DFT results

| crystal | space group | method | remark | result |
|---|---|---|---|---|
| MoWO6 | P4/n | rev-vdW-DF2 | - | unit cell volume 216.6 Å³; number of formula units Z 2; volume per atom 13.53 Å³ |
| In5BN6 | P3m1, No. 156 | PET-MAD-S 1.6 (machine-learned potential) | - | volume of the unit cell (12 atoms) 169.0 Å³ |
| YPd2Sn | Fm-3m, No. 225 | DFT (r2SCAN) | - | unit cell volume (16 atoms) 307.8 Å³ |
| CsCl-type TiAu | - | AM05 | - | conventional cell volume (Z = 1) 33.19 Å³ |
| RuTiV2O8 | Cm, No. 8 | MACE-MPA-0 (machine-learned potential) | - | unit cell volume 294.8 Å³; number of atoms in the cell 24; volume per atom 12.28 Å³ |
| MgAlAsSe | R3m, No. 160 | BEEF-vdW | - | unit-cell volume (hexagonal axes) 303.9 Å³; number of atoms in the cell 12 |
| SrAuSi | P-6m2, No. 187 | SevenNet-l3i5 (machine-learned potential) | - | volume of the unit cell 75.54 Å³; number of atoms in the cell 3; volume per atom 25.18 Å³ |
| AgPt | P4/mmm, No. 123 | SevenNet-l3i5 (machine-learned potential) | - | conventional cell volume (Z = 1) 33.60 Å³; volume per atom 16.80 Å³ |
| MgZr4InC2 | P-6m2, No. 187 | DFT (PBEsol) | - | unit cell volume 146.3 Å³; number of atoms in the cell 8 |
| Os2ZrAl | Fm-3m | DFT (r2SCAN) | - | cell volume (16 atoms) 249.3 Å³ |
| barium nickelate (BaNiO3) | P63mc, No. 186 | DFT (r2SCAN) | doubtful | unit cell volume (10 atoms) 132.1 Å³ |
| Heusler TaRu2Al | Fm-3m, No. 225 | DFT (PBE) | - | cell volume (16 atoms) 235.2 Å³ |
| wolframite-type magnesium molybdate | P2/c, No. 13 | DFT (r2SCAN) | - | unit cell volume 130.3 Å³; number of formula units Z 2 |
| BaCaB4F16 | C2/m, No. 12 | r²SCAN+rVV10 | - | volume of the conventional unit cell 502.4 Å³; number of atoms in the cell 44 |
| (NF3)(CF4) | Cm, No. 8 | HSE06+D3 | - | conventional cell volume 288.0 Å³; number of formula units Z 2 |
| Ga7PAs6 | R3, No. 146 | DFT (r2SCAN) | - | unit cell volume (hexagonal axes) 939.1 Å³; number of atoms in the cell 42 |
| Na4I3Cl | Pm-3m, No. 221 | DFT (PBE) | - | unit-cell volume (8 atoms) 258.4 Å³; volume per atom 32.30 Å³ |
| Au2NiSn | R3m | DFT (PBEsol) | - | unit-cell volume (hexagonal axes, Z = 3) 215.4 Å³; volume per atom 17.95 Å³ |
| LaThNi4 | P4/nmm | DFT (PBEsol) | - | volume of the unit cell 208.1 Å³; number of atoms in the cell 12 |
| TiGeSiO6 | Cc, No. 9 | hybrid DFT (HSE06) | - | unit cell volume 604.4 Å³; number of formula units Z 4; volume per atom 16.79 Å³ |
| RbAgSiCl6 | P312, No. 149 | DFT (PBEsol) | - | unit cell volume (9 atoms) 258.3 Å³ |
| K3Bi3Ti4V2O18 | P2 | DFT (r2SCAN) | - | unit-cell volume 395.4 Å³; number of formula units Z 1; volume per atom 13.18 Å³ |
| Y2CuSn | P4/mmm, No. 123 | GAM | doubtful: it relaxed to a cell whose proportions differ from the given one's by over 8% | volume of the unit cell (Z = 1) 98.31 Å³ |
| CdSn2ZnO4 | P4mm | PBE+D3(BJ) | - | unit-cell volume 122.4 Å³; number of formula units Z 1; volume per atom 15.30 Å³ |
| Hf4InC2As | P-6m2, No. 187 | DFT (r2SCAN) | - | cell volume (8 atoms) 133.9 Å³ |
| MgTe | P42/mnm | mBEEF | - | unit cell volume (Z = 4) 281.8 Å³ |
| In2PAs | P3m1, No. 156 | PBE+D4 | - | cell volume V 109.1 Å³; number of atoms in the cell 4; volume per atom 27.27 Å³ |
| CdZn2SSe2 | I-4m2, No. 119 | PET-OMAD-S (machine-learned potential) | - | volume of the conventional unit cell 276.2 Å³; number of formula units Z 2; volume per atom 23.01 Å³ |
| Ni5Si2 | C2/c, No. 15 | DFT (PBEsol) | doubtful: it relaxed to a cell whose proportions differ from the given one's by over 8% | conventional cell volume (Z = 4) 302.0 Å³; volume per atom 10.78 Å³ |
| CdTeSe2 | C2/m, No. 12 | DFT (r2SCAN) | - | unit cell volume 212.4 Å³; number of formula units Z 2 |
| Hf2SiPTe2 | P-4m2, No. 115 | HSE06+D3(BJ) | - | conventional cell volume 123.1 Å³; number of formula units Z 1 |
| BaLaHf2O6 | P4/mmm, No. 123 | optPBE-vdW | - | unit cell volume (Z = 1) 145.2 Å³ |